Compound	Symmetry	System	Functional	Remark	ΔE for CO2 release [eV per molecule]
Na2Mg6(CO3)7	P-3c1	species: CO2, start: crystal	r2SCAN	the crystal is unstable	1.15